DFT results

Q: What does r2SCAN+rVV10 with HSE06 band edges give for the Au(100)/ML α-In2Se3 (octahedral In down) junction (remark: this method failed a lab check: a barrier's change between two contacts, against spectra)?
A: The n-SBH is -0.437 eV and the p-SBH is 1.974 eV.

Task: estimate the PBEsol+DMFT result for Mn2NiPt9 (P-3m1) (+1.6% biaxial strain in the (0001) plane).
Answer: computed energy band gap 0.00 eV

Q: What does r2SCAN give for Co3AuAl4 (P4/mmm)?
A: The Im ε_inter at ħω = 0.5 eV is 27, the Im ε_inter at ħω = 0.75 eV is 13, the Im ε_inter at ħω = 1 eV is 9.8, the Im ε_inter at ħω = 1.25 eV is 8.8, the Im ε_inter at ħω = 1.5 eV is 7.1 and the Im ε_inter at ħω = 2 eV is 9.9.

Q: What does OFR2 give for Co5Zr (F-43m, #216)?
A: The electronic DOS in a window of about ±0.2 eV centered on the Fermi energy is 1.245 states/eV per atom, the spin polarization near the Fermi level is -74.76 % and the largest local spin magnetic moment μ_spin is 1.709 Bohr magnetons.

Q: What does r2SCAN give for Ga5Ir6Sc (Immm, #71)?
A: The ΔHf is -0.59 eV per atom.

Task: estimate the r2SCAN+rVV10 with HSE06 band edges result for F on the S site in In2Ag2Te3S (C2, #5) (in the growth that favours it most).
Answer: formation energy for EF in the middle of the band gap 1.25 eV

Task: estimate the LDA result for ScZrRuAu (P4mm) (remark: doubtful).
Answer: average electron speed at the Fermi level 3.801 10⁵ m/s

Q: What does r2SCAN give for N2H10In2B2P4O18 (P-1, #2)?
A: The energy above the ground-state hull is 0.0 meV atom⁻¹, the cohesive energy is 4.81 eV per atom and the mass per unit volume is 3.11 g/cc.

Q: What does r2SCAN+U give for V3K2CsF12 (P-1, #2)?
A: The magnetic ordering (Curie) temperature is 4.8 K, the T_MFA is 19 K, the Curie–Weiss temperature is 16 K and the magnon energy bandwidth is 11 meV.

Q: What does r2SCAN+U give for a neutral O vacancy in BaCoO2 (P3121) (O-rich)?
A: The defect formation energy is 5.00 eV.

Q: What does r2SCAN with HSE06 band edges give for Mg on the Y site in hexagonal Y2O3 (P-3m1, #164) (in the growth that favours it most) (remark: further charges may be stable)?
A: The formation energy for EF in the middle of the band gap is -0.01 eV.

Q: What does r2SCAN+U+rVV10 give for CrPb2SrCl8 (P2/m, #10)?
A: The EFG Vzz (Cr) is -8.24 ×10²¹ V/m², the asymmetry parameter η of the Cr EFG tensor is 0.06, the Cr NQCC (absolute value) is 29.9 MHz and the max. NQR freq. (Cr) is 14.9 MHz.

Task: estimate the DD-RSH-CAM result for rock-salt CaO (Fm-3m) (+3% uniaxial strain along [110]).
Answer: computed minimum direct band gap 7.290 eV
In experiments on unstrained CaO (NaCl structure, Fm-3m), the smallest direct gap is 6.88 eV (2 K, at X).

Q: What does HSE06 + SOC give for holes in CuLaBaTeS2 (Cmcm, #63)?
A: The thermopower S with 1e+18 carriers/cm³ at 600 K is 592 uV/K, the thermopower S with 1e+19 carriers/cm³ at 600 K is 394 uV/K, the thermopower S with 1e+20 carriers/cm³ at 600 K is 202 uV/K and the thermopower S with 1e+21 carriers/cm³ at 600 K is 50 uV/K.

Task: estimate the r2SCAN + SOC result for holes in CuAg2AsO4 (P1, #1) (remark: The undoped crystal's own electrons and holes change the coefficient by 10 μV/K or more up to 10¹⁸ per cm³ at 300 K, up to 10²⁰ at 600 K and up to 10²¹ at 900 K, and the second set's often at heavier doping and lower temperature too. Those values, of which some even have their sign reversed, hang on the gap, and on giving electrons and holes the same relaxation time. r2SCAN usually makes a gap too narrow. HSE06 gives these bands a gap of 1.07 eV).
Answer: thermopower S with 1e+18 carriers/cm³ at 900 K -182 uV/K, thermopower S with 1e+19 carriers/cm³ at 900 K -174 uV/K, thermopower S with 1e+20 carriers/cm³ at 900 K -54 uV/K and thermopower S with 1e+21 carriers/cm³ at 900 K 195 uV/K

Q: What does r2SCAN give for GdYBiO2 (I4mm)?
A: The magnitude of ms(Gd) with SOC is 6.82 Bohr magnetons.